DFT results

At the at 0 K, r2SCAN level, CdMgSi$_{2}$P$_{4}$ (I-4, No. 82) shows a largest component of the clamped Pockels tensor of 3.39 pm/V, a maximum clamped electro-optic figure of merit n³r/ε (ε along the field) of 7.81 pm/V and a max. n³r^S of 86.2 pm/V.